Computed values

| formula | space group | case | functional | remark | result |
|---|---|---|---|---|---|
| SrHfSi3O9 | P-6c2 | point defect Gd_{Sr} | hybrid DFT (HSE06) | 4f levels left out | (1+/0) CTL above the VBM 5.44 eV; (1+/0) CTL below the CBM 1.10 eV |
| rock-salt CaS | Fm-3m | point defect P_{S} | DD-RSH-CAM | - | (3+/1+) CTL above the VBM 0.91 eV; (3+/1+) CTL below the CBM 3.32 eV; (1+/0) CTL above the VBM 1.00 eV; (1+/0) CTL below the CBM 3.23 eV; (0/1−) CTL above the VBM 1.93 eV; (0/1−) CTL below the CBM 2.30 eV |
| brannerite-type CdV2O6 | - | vanadium self-interstitial | r²SCAN with HSE06 band edges | further charges may be stable | (2+/1+) CTL above the VBM 2.98 eV; (2+/1+) CTL below the CBM 0.71 eV |
| Ag10Si3S11 | P-1 | point defect F_{S}, crystallographic site 2i, (x, y, z) = (0.28, 0.16, 0.61) | r²SCAN with HSE06 band edges | - | (1+/1−) CTL above the VBM 1.57 eV; (1+/1−) CTL below the CBM 0.44 eV |
| half-Heusler ScAuSn | F-43m | point defect V_{Au} | hybrid DFT (HSE06) | - | (0/1−) CTL above the VBM 0.03 eV; (0/1−) CTL below the CBM 0.28 eV |
| SrGaAlS4 | P4/nbm | Li on Sr's site | r²SCAN with HSE06 band edges | further charges may be stable | (1+/0) CTL above the VBM 0.56 eV; (1+/0) CTL below the CBM 3.18 eV; (0/1−) CTL above the VBM 0.76 eV; (0/1−) CTL below the CBM 2.99 eV |
| Ba4TiSb4 | P4_2/nmc | point defect Sn_{Sb} | r²SCAN+rVV10 with HSE06 band edges | - | (1+/0) CTL above the VBM 0.17 eV; (1+/0) CTL below the CBM 0.91 eV; (0/1−) CTL above the VBM 0.65 eV; (0/1−) CTL below the CBM 0.44 eV |
| Ca2ZnN2 | I4/mmm | point defect V_{N} | r²SCAN with HSE06 band edges | further charges may be stable | (1+/0) CTL above the VBM 1.56 eV; (1+/0) CTL below the CBM 0.08 eV |
| beta-Ga2O3 | C2/m | N on O's site next to Zr on Ga's site | hybrid DFT (HSE06) | - | (2+/1+) CTL above the VBM 1.39 eV; (2+/1+) CTL below the CBM 2.80 eV; (1+/0) CTL above the VBM 1.69 eV; (1+/0) CTL below the CBM 2.50 eV |
| tetragonal zircon BiVO4 | - | point defect Mo_{V} | r²SCAN with HSE06 band edges | further charges may be stable | (1+/0) CTL above the VBM 3.06 eV; (1+/0) CTL below the CBM 0.68 eV |
| CaYCuTeSe2 | Cmcm | point defect Mg_{Cu} | hybrid DFT (HSE06) | - | (1+/0) CTL above the VBM 1.42 eV; (1+/0) CTL below the CBM 0.04 eV |
| wurtzite ZnSe | - | point defect V_{Se} | r²SCAN with HSE06 band edges | - | (2+/0) CTL above the VBM 1.33 eV; (2+/0) CTL below the CBM 1.12 eV |
| La3MgAlS7 | P6_3 | point defect F_{S}, on the 6c site with fractional coordinates (0.1, 0.58, 0.27) | r²SCAN with HSE06 band edges | further charges may be stable | (1+/1−) CTL above the VBM 3.02 eV; (1+/1−) CTL below the CBM 0.35 eV |
| CdSiAsP | Cc | point defect Li_{Cd} | hybrid DFT (HSE06) | - | (0/1−) CTL above the VBM 0.02 eV; (0/1−) CTL below the CBM 1.79 eV |
| M'-LuTaO4 | P2/c | point defect F_{O}, 4g (0.25, 0.08, 0.59) | r²SCAN with HSE06 band edges | - | (1+/0) CTL above the VBM 4.49 eV; (1+/0) CTL below the CBM 1.27 eV |
| Rb2NaAl6F21 | C2 | point defect Rb_{Na} | DD-RSH-CAM | By its imaginary polar vibration the perfect crystal would distort at 0 K, and these numbers are for the undistorted form | (2+/1+) CTL above the VBM 3.24 eV; (2+/1+) CTL below the CBM 11.34 eV; (1+/0) CTL above the VBM 3.64 eV; (1+/0) CTL below the CBM 10.94 eV |
| BiCdS2Br | C2/m | point defect In_{Cd}, position 2a, x/a = 0, y/b = 0, z/c = 0 | hybrid DFT (HSE06) | further charges may be stable | (1+/1−) CTL above the VBM 2.31 eV; (1+/1−) CTL below the CBM 0.27 eV |
| Al4C2SeS | I-4 | point defect F_{S} | hybrid DFT (HSE06) | - | (1+/0) CTL above the VBM 2.24 eV; (1+/0) CTL below the CBM 0.04 eV |
| hexagonal BaTiO3 | P6_3/mmc | point defect Ti_{i} | r²SCAN with HSE06 band edges | further charges may be stable; The perfect crystal gains by a distortion that a defect or a carrier set off in another calculation, so it is probably unstable at 0 K, and these numbers are for the undistorted form | (4+/3+) CTL above the VBM 2.46 eV |
| BaCaMgAsP | Cmc2_1 | point defect V_{As} | hybrid DFT (HSE06) | further charges may be stable | (2+/1+) CTL above the VBM 0.47 eV; (2+/1+) CTL below the CBM 0.84 eV; (1+/0) CTL above the VBM 1.29 eV; (1+/0) CTL below the CBM 0.02 eV |
| SrCu2GeSe4 | Ama2 | Mg on Cu's site | r²SCAN with HSE06 band edges | - | (1+/1−) CTL above the VBM 1.50 eV; (1+/1−) CTL below the CBM 0.20 eV |
| YBiO3 | Pnma | point defect Pb_{Bi} | r²SCAN with HSE06 band edges | - | (0/1−) CTL above the VBM 0.94 eV; (0/1−) CTL below the CBM 3.01 eV |
| HfOS | P2_13 | point defect O_{i} | r²SCAN with HSE06 band edges | - | (2+/1+) CTL above the VBM 0.46 eV; (2+/1+) CTL below the CBM 3.55 eV; (1+/0) CTL above the VBM 0.52 eV; (1+/0) CTL below the CBM 3.49 eV; (0/2−) CTL above the VBM 2.92 eV; (0/2−) CTL below the CBM 1.09 eV |
| chalcopyrite AgInS2 | - | point defect In_{S} | hybrid DFT (HSE06) | further charges may be stable | (3+/1+) CTL above the VBM 0.37 eV; (3+/1+) CTL below the CBM 1.15 eV; (1+/0) CTL above the VBM 1.24 eV; (1+/0) CTL below the CBM 0.29 eV |
| BaTa2O6 | P-31m | point defect V_{O} | r²SCAN with HSE06 band edges | - | (2+/1+) CTL above the VBM 3.67 eV; (2+/1+) CTL below the CBM 2.26 eV; (1+/0) CTL above the VBM 3.77 eV; (1+/0) CTL below the CBM 2.16 eV; (0/1−) CTL above the VBM 4.81 eV; (0/1−) CTL below the CBM 1.12 eV |
| Hf2N2S | P-3m1 | point defect O_{N} | hybrid DFT (HSE06) | - | (1+/0) CTL above the VBM 1.75 eV; (1+/0) CTL below the CBM 0.01 eV |
| Al2SiTe | I-42d | point defect Si_{i} | hybrid DFT (HSE06) | - | (2+/1+) CTL above the VBM 0.70 eV; (2+/1+) CTL below the CBM 0.88 eV; (1+/0) CTL above the VBM 0.99 eV; (1+/0) CTL below the CBM 0.59 eV |
| Rb2In2(Te4O10)(TeO3)2 | P-1 | F on O's site, site 2i at 0.27 0.89 0.15 | hybrid DFT (HSE06) | further charges may be stable | (1+/1−) CTL above the VBM 3.19 eV; (1+/1−) CTL below the CBM 1.12 eV |
| monoclinic ZrO2 | P21/c | Al on Zr's site next to Ga on Zr's site | hybrid DFT (HSE06) | the host may rearrange around Al_Zr–Ga_Zr(+2); the host may rearrange around Al_Zr–Ga_Zr(+1) | (2+/1+) CTL above the VBM 0.42 eV; (2+/1+) CTL below the CBM 4.79 eV |
| CuInHfS4 | Imma | point defect Sn_{In} | r²SCAN with HSE06 band edges | - | (1+/0) CTL above the VBM 1.28 eV; (1+/0) CTL below the CBM 0.02 eV; (0/1−) CTL above the VBM 1.28 eV; (0/1−) CTL below the CBM 0.02 eV |
| ZnTe | F-43m | Cl on Te's site next to N on Te's site | hybrid DFT (HSE06) | the host may rearrange around Cl_Te–N_Te(-2) | (0/2−) CTL above the VBM 2.08 eV; (0/2−) CTL below the CBM 0.16 eV |
| Cd2B2O5 | P-1 | C on O's site, site 2i at 0.27 0.7 0.06 | r²SCAN with HSE06 band edges | - | (2+/1+) CTL above the VBM 1.15 eV; (2+/1+) CTL below the CBM 3.21 eV; (1+/0) CTL above the VBM 1.83 eV; (1+/0) CTL below the CBM 2.53 eV; (0/1−) CTL above the VBM 2.69 eV; (0/1−) CTL below the CBM 1.67 eV |